First-principles data

At the the RPA on formation and cohesion (on r²SCAN's orbitals) level, LiVSiO4 in Cmcm shows an E_f (RPA) of -2.72 eV atom⁻¹. According to r²SCAN+U, Ca3Mn2Si3O12 in I4_1/a has a compression modulus of 149 GPa. According to r2SCAN meta-GGA, ThZr2Sn in Cmcm has an abs. cross section per particle volume (small sphere in water, 400–700 nm) of 14 μm²/μm³ and an abs. cross section per particle volume (small sphere in water, 700–1350 nm) of 4.6 μm²/μm³. At the r2SCAN meta-GGA level, Y2Cu2Al in Immm shows a single-crystal elastic constant C11 of 132 GPa, a single-crystal elastic constant C12 of 70.1 GPa, a single-crystal elastic constant C13 of 63.9 GPa, a single-crystal elastic constant C22 of 113 GPa, a single-crystal elastic constant C23 of 65.7 GPa and a single-crystal elastic constant C33 of 108 GPa. At the HSE06 hybrid DFT level, SrLa2ZrO6 in R-3 shows a calculated band-gap energy of 5.46 eV. At the r2SCAN meta-GGA level, Co3CuN in Pm-3m shows a single-crystal elastic constant C11 of 415 GPa, a single-crystal elastic constant C12 of 115 GPa and a single-crystal elastic constant C44 of 76.4 GPa. According to r²SCAN+rVV10, ordered LiBaAs0.5P0.5 in P-6m2 has a NN Li–As separation of 2.63 Å, a NN Li–P separation of 2.63 Å and a NN Ba–P separation of 3.40 Å. At the r2SCAN meta-GGA level, Mg2AgAu2 in C2/m shows a real permittivity ε′ at 633 nm of -14 and a dielectric loss factor ε″ at 633 nm wavelength of 14. According to r2SCAN meta-GGA, ScZnSn in P6_3/mmc has an Im ε_inter at ħω = 3 eV of 16 and an Im ε_inter at ħω = 5 eV of 9.7. According to r²SCAN + SOC, p-type transport in Sr6CaSn(BO3)6 in R-3 (remark: The holes are so heavy that they may hop rather than move in bands, which the calculation assumes) has a peak τ-scaled power factor σS²/τ at room temperature of 4.7 ×10¹⁰ W/(m K² s), a peak τ-scaled power factor σS²/τ at 600 K of 5.4 ×10¹⁰ W/(m K² s) and a peak τ-scaled power factor σS²/τ at 900 K of 5.1 ×10¹⁰ W/(m K² s). At the rMS-RPBEl level, HfSi in Cmcm shows a ΔEf of -0.79 eV atom⁻¹. In the lab, HfSi (Pnma) shows a formation enthalpy of -142.26 kJ/mol. According to HSE06 with spin-orbit coupling where it matters, averaged at 300 K, over all directions, RhSbS in P2_13 has an average hole effective mass (HSE06) of 0.403 m0. According to r²SCAN+rVV10, amorphous Hf90Al10 oxide (remark: a learned potential made the glass) has an average Born dynamical charge of aluminum of 2.98 e, an average Born dynamical charge of hafnium of 4.97 e and an average Born dynamical charge of oxygen of -2.46 e. According to r²SCAN+U, Li4Co5SnO12 in C2/m has a mean Bader effective charge QB of Li of 0.91 e, a mean Bader effective charge QB of Co of 1.50 e, a mean Bader effective charge QB of Sn of 2.55 e and a mean Bader effective charge QB of O of -1.14 e. According to r2SCAN meta-GGA, VSi17N24 in Pm has a compression modulus of 249 GPa. According to r2SCAN meta-GGA, ordered LiTa0.5Nb0.5O2 in P-6m2 (remark: without LO-TO splitting) has an ω_max(Γ) of 707 cm⁻¹. According to r2SCAN meta-GGA, CdBeO2 in Pna2_1 (T/K = 600) has a phonon frequency below which 50% of the heat is carried for a grain size of 100 nm of 76 cm⁻¹ and a phonon frequency below which 90% of the heat is carried for a grain size of 100 nm of 454 cm⁻¹. According to r²SCAN+rVV10, SrCd2Cl6 in P-31m has an E_hull of 26 meV/atom, a cohesive energy of the solid of 3.29 eV atom⁻¹ and a ρ of 3.59 g cm⁻³. According to r²SCAN+U, Li3BiMnO6 in C2 has an absolute value of eQV_zz/h at the manganese nucleus of 11.6 MHz and a highest ν_NQR(Mn) of 3.46 MHz. According to HSE06 hybrid DFT, Tl2CeBr6 in R-3 has a calculated band-gap energy of 2.37 eV. At the r2SCAN meta-GGA level, Li2Pr2Ge3 in Cmcm shows an abs. cross section per particle volume (small sphere in water, 400–700 nm) of 12 μm²/μm³ and an abs. cross section per particle volume (small sphere in water, 700–1350 nm) of 5.4 μm²/μm³. At the r²SCAN with HSE06 band edges level, O vacancy in Ba5V3O12F in P63/m (site 12i at 0.09 0.35 0.58, in the growth that favours it most) (remark: further charges may be stable) shows a defect formation energy E^f for a mid-gap Fermi level of -0.01 eV. At the r²SCAN+U shifted to the HSE06 gap level, CrO(PO4) in Cc shows a n(0) of 1.87, a high-frequency dielectric constant ε∞ of 3.51, a real part of the complex refractive index at 589 nm of 1.93, a static electronic birefringence of 0.072, an optical anisotropy Δn (589 nm) of 0.077 and an Abbe coefficient of 20. According to r²SCAN+rVV10, Sr5Bi3 in P6_3/mcm has a spin polarization of the current of -41 %.